First-principles data

| Formula | Space group | Case | lab value | Functional | Remark | Result |
|---|---|---|---|---|---|---|
| LuBi<sub>2</sub>O<sub>4</sub>Br | P4/mmm | - | - | r²SCAN | - | lutetium 5d occupation number per atom 1.1; Lu 5d-band center vs. VBM (occupied states) -3.20 eV; lutetium 4f occupation number per atom 14; Lu 4f-band center vs. VBM (occupied states) -2.26 eV; bismuth 6s occupation number per atom 1.7; Bi 6s-band center vs. VBM (occupied states) -8.33 eV |
| CdAs<sub>2</sub> | P4<sub>1</sub>2<sub>1</sub>2 | neutral interstitial hydrogen atom, 24-atom supercell, As-rich conditions | - | HSE | doubtful: it includes the strain energy of another functional's geometry | formation energy 1.5 eV |
| YCoO<sub>3</sub> | Pnma | 600 K | - | r2SCAN+U | - | phononic part of the thermal conductivity for heat flow along the crystallographic a axis 5.2 W/(m·K); lattice contribution to the b-axis thermal conductivity 5.0 W/(m·K); c-axis phonon thermal conductivity k<sub>ph</sub> 5.1 W/(m·K) |
| PdCd | Pm-3m | - | - | HSE | - | density of electronic states g(E) within roughly 0.2 eV on either side of the Fermi level 0.347 states/eV per atom; elastic stiffness constant C<sub>11</sub> 109.6 GPa; elastic stiffness constant C<sub>12</sub> 118.1 GPa; elastic stiffness constant C<sub>44</sub> 67.61 GPa |
| Cu<sub>2</sub>MgSn<sub>3</sub>S<sub>8</sub> | R-3m | - | Cu2MgSn3S8 (cubic, Fd-3m): density 4.49 g/cm³ (powder, calculated from X-ray cell) | r²SCAN | - | shear modulus μ 37.2 GPa; Young's modulus of elasticity 95.3 GPa; negative ratio of transverse to axial strain 0.28; mass density 4.46 g/cm³; bulk modulus B 70.8 GPa; universal anisotropy index A^U 0.70 |
| TiMnCu<sub>4</sub>Ga<sub>2</sub> | P4/mmm | silver substituting for titanium, sublattice concentration 1/4 | - | r²SCAN | - | unit-cell parameter a 4.235 Å; c lattice constant 5.902 Å; average distance from the impurity site to the 14 nearest atoms 2.784 Å; relative change in volume per atom 0.708 % |
| γ-CaP<sub>2</sub>O<sub>6</sub> | Cc | - | - | r²SCAN | signs depend on the cell's orientation | r<sub>23</sub>^ion 0.28 pm/V; r<sub>53</sub>^ion 0.17 pm/V; r<sub>11</sub>^ion -0.24 pm/V; r<sub>42</sub>^ion -0.16 pm/V; r<sub>21</sub>^ion -0.12 pm/V; r<sub>51</sub>^ion 0.16 pm/V |
| BaGa2Te2S2 | Cccm | - | - | HSE | - | theoretical minimum vertical gap between the valence and conduction bands 2.23 eV; theoretical fundamental gap including spin–orbit effects 2.08 eV; theoretical SOC-corrected minimum direct gap 2.20 eV |
| LaNiBi2 | P4/nmm | - | - | r2SCAN+rVV10 | - | Bader volume averaged over La sites 23.1 Å^3; Bader volume averaged over Ni sites 15.4 Å^3; Bader volume averaged over Bi sites 32.5 Å^3 |
| Ge3Si | P-4m2 | - | - | r²SCAN | - | average QTAIM charge of Ge -0.11 e; average QTAIM charge of Si 0.33 e |
| BaCd | Pm-3m | - | - | r²SCAN | - | enthalpy of formation -0.3 eV atom⁻¹ |
| Ca<sub>3</sub>Ru<sub>2</sub>O<sub>7</sub> | Cmc2<sub>1</sub> | - | - | PBEsol+DMFT at 600 K | - | relative spectral weight of the magnetic ions at the poorer edge of that gap 0.00 % |
| Mg<sub>2</sub>Rh<sub>3</sub>Sb<sub>2</sub> | R3m | - | - | r²SCAN | metallic, and in good metals electrons carry most of the heat | bulk modulus divided by modulus of rigidity 1.94; v<sub>l</sub> 5.21 km s⁻¹; shear wave velocity 2.88 km s⁻¹; Debye-averaged speed of sound 3.21 km s⁻¹; Debye temperature 370 K; minimum lattice thermal conductivity 0.91 W/(m·K) |
| CoCuAl | I4mm | - | - | PET-OMat-S (machine-learned potential) | - | lowest ω<sub>opt</sub>(Γ) (< 0 if imaginary) 196.8 cm^-1 |
| ScCuAu<sub>3</sub>Sn | R3m | - | - | GGA-PBEsol | - | cell volume per atom 18 A^3/atom |
| CsPrS<sub>2</sub> | R-3m | - | - | r2SCAN+rVV10 | 4f levels left out | E above hull 0.0 meV per atom; mass density 4.46 g/cm³ |
| Ta<sub>4</sub>Ni<sub>5</sub>Sn<sub>5</sub> | I-4 | - | - | r²SCAN | - | average QTAIM charge of Ta 1.24 e; average QTAIM charge of Ni -1.02 e; average QTAIM charge of Sn 0.03 e |
| TeAsBr | P3m1 | - | - | rev-vdW-DF2 | - | enthalpy of formation -0.4 eV atom⁻¹ |
| amorphous 43.6MgO-21.2Al<sub>2</sub>O<sub>3</sub>-35.2HfO<sub>2</sub> (mol%) | - | - | - | r2SCAN+rVV10 | a learned potential made the glass | constant-volume specific heat (harmonic approximation, 100 K) 0.163 J g⁻¹ K⁻¹; constant-volume specific heat (harmonic approximation, 150 K) 0.266 J g⁻¹ K⁻¹; constant-volume specific heat (harmonic approximation, 200 K) 0.351 J g⁻¹ K⁻¹; constant-volume specific heat (harmonic approximation, 250 K) 0.418 J g⁻¹ K⁻¹; constant-volume specific heat (harmonic approximation, 300 K) 0.468 J g⁻¹ K⁻¹; constant-volume specific heat (harmonic approximation, 400 K) 0.533 J g⁻¹ K⁻¹ |
| CoGe<sub>2</sub>(101) surface | I4/mcm | slab thickness = 9.4 Å | - | r²SCAN | - | mean nearest-neighbour (NN) spacing 2.403 Å; slab thickness between the outermost nuclei 8.093 Å; shortest nearest-neighbor distance 2.363 Å |
| NaIn | Fd-3m | - | - | r2SCAN + spin-orbit coupling | The undoped crystal's own electrons and holes change the coefficient by 10 μV/K or more up to 10²¹ per cm³ at 300 K, up to 10²¹ at 600 K and up to 10²¹ at 900 K, and the second set's often at heavier doping and lower temperature too. Those values, of which some even have their sign reversed, hang on the overlap, and on giving electrons and holes the same relaxation time. r2SCAN can close a real gap. HSE06 gives these bands no gap | S (undoped, τ ∝ 1/DOS, 300 K) 10 μV/K; S (undoped, τ ∝ 1/DOS, 600 K) 17 μV/K; S (undoped, τ ∝ 1/DOS, 900 K) 18 μV/K |
| zinc blende AlAs | - | - | - | r²SCAN | signs depend on the cell's orientation | piezoelectric strain coefficient d<sub>14</sub> -1.2 pC/N |
| Nb3Ir | Pm-3n | - | - | PBEsol + spin-orbit coupling | - | superconducting T<sub>c</sub> for a Coulomb pseudopotential of 0.10 8.4 K; superconducting T<sub>c</sub> for a Coulomb pseudopotential of 0.16 4.6 K |
| Ag2NiF4 | Pbam | - | - | r2SCAN+U | - | single-crystal elastic constant C44 17.5 GPa; single-crystal elastic constant C55 15.3 GPa; single-crystal elastic constant C66 22.2 GPa |